Calculated properties

[Boltzmann equation in r2SCAN+rVV10] CuSbTe₂ [C2/m, monoclinic]: proportion of κL due to wave-like phonon tunnelling at 300 K (Boltzmann equation, r2SCAN) = 10.67 %, κL,max/κL,min at 300 K (r2SCAN, BTE) = 3.22, smallest eigenvalue of the κL tensor at 300 K (r2SCAN-BTE) = 0.54 W/m·K, r2SCAN Boltzmann-equation mean phonon linewidth relative to frequency at 300 K = 4.31 %, direction-averaged lattice contribution to the thermal conductivity at 300 K from Boltzmann transport theory at the r2SCAN level = 1.21 W/m·K; vs experiment: CuSbTe2 (phase not stated): thermal conductivity 1.34 W/(m K)
[HSE06] sapphire (Al₂O₃), carbon–calcium complex (C_Al–Ca_Al): total spin moment for q = +1 = 1 Bohr magnetons, total spin moment for q = 0 = 0 Bohr magnetons, total spin moment for q = -1 = 1 Bohr magnetons, total spin moment for q = -2 = 0 Bohr magnetons, total spin moment for q = -3 = 1 Bohr magnetons
[HSE06] Cu₃Zn₂Al [Cmmm, orthorhombic], using the Au₃Zn₂Al cell parameters: N(E) within ~0.2 eV of EF = 0.181 states/eV per atom
[optB86b-vdW] RuCu₄Al₂ [I4mm, tetragonal] (remark: doubtful: it includes the strain energy of another functional's geometry): formation enthalpy = 0.09 eV/atom
[r2SCAN shifted to the HSE06 gap] NaIn₂GaF₆ [Fm3̄m, cubic]: long-wavelength index of refraction = 1.82, high-frequency dielectric constant = 3.32, index of refraction at 589 nm = 1.89, Abbe number Vd = 18, energy at which direct absorption first reaches 1 per micrometre = 4.26 eV, theoretical onset–gap separation (E_onset − E_gap) = 0.18 eV
[r2SCAN] Sc₂AuGa₂ [P4/mbm, tetragonal]: dNN(Ga–Ga) = 2.50 angstrom, minimum gold–gallium bond distance d_min = 2.60 angstrom, minimum scandium–gallium bond distance d_min = 2.80 angstrom
[r2SCAN] BaPtZn₃ [I4mm, tetragonal], indium incorporated on the zinc sublattice (5-fold site), sublattice concentration 1/15: ΔE_sub = -0.22 eV
[r2SCAN+rVV10 with HSE06 band edges] YPSe₃S [P1̄, triclinic], hydrogen interstitial (remark: further charges may be stable): zero-phonon line energy E_ZPL for capture of a hole by the defect with charge -1 = 1.49 eV, lattice relaxation energy for hole capture by the -1 charge state = 0.64 eV, Eem (radiative h⁺ capture, initial charge -1) = 0.84 eV, luminescence band width at 300 K for capture of a hole by the defect with charge -1 = 0.44 eV
[r2SCAN with HSE06 band edges] Ge₃SiO₈ [P3₂21, trigonal], oxygen interstitial, in the growth limit that most favours this defect: E_f(q = +2, EF = E_VBM) = 0.00 eV, E_f(q = +1, EF = E_VBM) = 1.48 eV, E_f(q = 0, EF = E_VBM) = 3.14 eV, E_f(q = -1, EF = E_VBM) = 6.49 eV, E_f(q = -2, EF = E_VBM) = 10.80 eV
[r2SCAN+rVV10] TlUCl6 [C2/m]: formation enthalpy = -1.84 eV/atom
[r2SCAN] LaNiGe₂ [Cmcm, orthorhombic]: imaginary part of the dielectric constant due to interband transitions at 3 eV = 13, imaginary part of the dielectric constant due to interband transitions at 5 eV = 9.8
[r2SCAN+rVV10] cubic ZrB₁₂(100)/4H SiC(112̄0) stack: minimum atom–atom distance between film and substrate = 1.60 angstrom, interface dipole potential = -0.25 eV
[r2SCAN] Ir3Ge4 [Pnma]: electronic DOS at the Fermi energy = 0.12 per eV per atom
[r2SCAN] Mg₄InGa₃ [P4/mmm, tetragonal]: absorption cross section per unit volume of a small sphere in water from 400 to 700 nm = 11 μm²/μm³, absorption cross section per unit volume of a small sphere in water from 700 to 1350 nm = 0.36 μm²/μm³
[r2SCAN+rVV10] BaYAuTe₃ [P2₁/m, monoclinic]: electron band mass = 0.40 m_e
[r2SCAN] NbV2Co9 [P4/mmm]: magnetic moment per atom = 0.46 Bohr magnetons per atom
[r2SCAN] rutile GeO₂, interstitial fluorine diffusion, 1+ charge state: Em along [1 1̄ 0] = 1.63 eV, three-dimensional diffusion barrier (upper limit) = 1.85 eV
[r2SCAN] 4H-SiC [P63mc], S on C's site next to a vacancy of C: pair binding energy for S_C•• + V_C• → (S_C-V_C)••• (> 0 is attractive) = -0.22 eV, pair binding energy for S_C•• + V_C× → (S_C-V_C)•• (> 0 is attractive) = 0.98 eV, pair binding energy for S_C• + V_C× → (S_C-V_C)• (> 0 is attractive) = 2.00 eV, pair binding energy for S_C• + V_C′ → (S_C-V_C)× (> 0 is attractive) = 2.93 eV
[r2SCAN+rVV10] Cs₂Te [Pnma, orthorhombic]: electron effective mass mn* (density of states) = 0.31 m_e, effective DOS Nc (T = 300 K) = 4.3e+18 cm⁻³, energy separation between the two lowest conduction bands = 0.26 eV, hole effective mass = 1.7 m_e, valence band DOS mass = 2.0 m_e, hole effective density of states (Nv) at 300 K = 7.1e+19 cm⁻³
[r2SCAN+rVV10] BaTi₄Se₈ [R3̄m, rhombohedral]: Ba-5d N(EF) per eV per Ba atom = 0.091, Ti-3d N(EF) per eV per Ti atom = 1.51, Se-4p N(EF) per eV per Se atom = 0.10
[r2SCAN+rVV10] Sn2TeS [R-3m]: absorption cross section per unit volume of a small sphere in water from 400 to 700 nm = 8.3 μm²/μm³, absorption cross section per unit volume of a small sphere in water from 700 to 1350 nm = 1.8 μm²/μm³
[HSE06] In₇As₅Te₃ [Cc, monoclinic]: theoretical direct band gap = 0.34 eV, theoretical band gap with SOC = 0.26 eV
[r2SCAN] FeNi₂Pt₆ [Fmmm, orthorhombic]: Fe-3d N(EF) per eV per Fe atom = 0.21, Ni-3d N(EF) per eV per Ni atom = 0.76, Pt-5d N(EF) per eV per Pt atom = 0.41
[r2SCAN+rVV10 with HSE06 band edges] chalcopyrite AgInSe2 [I-42d], F on Se's site (remark: further charges may be stable): (+/0) charge transition level above the VBM = 0.92 eV, (+/0) charge transition level below the CBM = 0.01 eV
[PBEsol] Ba₂SrCaS₄ [P2/m, monoclinic], uniaxially strained by +2.25% along [100], zero transverse strain: minimum optical phonon frequency ω_min at the Γ point (imaginary modes negative) = 67.01 cm^-1
[r2SCAN] La₇Fe₄C₉ [C2/m, monoclinic] (remark: metallic, and in good metals electrons carry most of the heat): B/G ratio = 2.09, vl = 4.91 km s⁻¹, transverse sound velocity = 2.65 km s⁻¹, mean sound speed = 2.96 km s⁻¹, θD = 342 K, theoretical minimum κL = 0.86 W/m·K
[r2SCAN+rVV10] C₁₂H₉BrN₂ [P1̄, triclinic]: electron band mass = 2.00 m_e
[r2SCAN+rVV10] La2CuSb4 [P-4m2]: lightness (L*) = 69, CIELAB red-green coordinate a* = 1, b* = 1, CIELAB chroma = 1
[r2SCAN] LiAc₂BiS₅ [Cmc2₁, orthorhombic]: E_hull = 9 meV/atom, cohesive energy of the solid = 4.63 eV/atom, calculated density = 6.26 g cm⁻³, ΔHf (incl. SOC) = -1.738 eV/atom
[r2SCAN] VIr [Cmmm, orthorhombic]: minimum vanadium–iridium bond distance d_min = 2.54 angstrom, dNN(V–V) = 2.59 angstrom
[r2SCAN] CsVIO₆ [P312, trigonal]: effective mass of holes in the a–b plane = 2.9 m_e
[r2SCAN] Ta3CoAl2C [Fd-3m]: imaginary part of the dielectric constant due to interband transitions at 3 eV = 15, imaginary part of the dielectric constant due to interband transitions at 5 eV = 8.7